Simulation summary

Within r²SCANh, ordered Ba1.875Sr0.125BiAlO6 (space group F-43m, no. 216) is found to have a net spin moment of 0.00 Bohr magnetons per atom. Within r²SCAN, Na2Ni2USe4 (space group P-1, no. 2) is found to have a net spin moment of 0.00 Bohr magnetons per atom. TiNi6Pd (space group P4/mmm, no. 123) was studied in r²SCAN, where its net spin moment equals 0.24 Bohr magnetons per atom. NiAs-type TiSe (space group P63/mmc) was studied in r²SCAN, where its net spin moment equals 0.00 Bohr magnetons per atom. Within r²SCAN+rVV10, CrHfNSe2 (space group P3, no. 143) (remark: the magnetic order is undecided) is found to have a net spin moment of 0.60 Bohr magnetons per atom. BaCaZr2O6 (space group Imm2) was studied in r²SCAN, where its net spin moment equals 0.00 Bohr magnetons per atom. SrMoF7 (space group P2_1, no. 4) was studied in r²SCAN+U, where its net spin moment equals 0.11 Bohr magnetons per atom. Within r²SCAN, AlSiCN (space group P3m1, no. 156) is found to have a net spin moment of 0.00 Bohr magnetons per atom. Ca3Pd2Zn3 (space group Cmcm, no. 63) was studied in r²SCAN, where its net spin moment equals 0.00 Bohr magnetons per atom. Within r²SCAN, Cu3WSe4 (space group P-43m, no. 215) is found to have a net spin moment of 0.12 Bohr magnetons per atom. Within r²SCAN, Zr4Co (space group I4/m, no. 87) is found to have a net spin moment of 0.27 Bohr magnetons per atom. La8Co4Au (space group C2/m, no. 12) was studied in r²SCAN, where its net spin moment equals 0.00 Bohr magnetons per atom. Within AM05, Mn2Bi (space group P4/nmm) (remark: not the ground state) is found to have a net spin moment of 1.77 Bohr magnetons per atom. PtSiSb2 (space group Pmn2_1, no. 31) was studied in r²SCAN+rVV10, where its net spin moment equals 0.00 Bohr magnetons per atom. Within r²SCAN, Yb3Cu4Ge4 (space group Immm, no. 71) is found to have a net spin moment of 0.09 Bohr magnetons per atom. Ni4Pt5 (space group C2/m, no. 12) was studied in r²SCAN, where its net spin moment equals 0.62 Bohr magnetons per atom.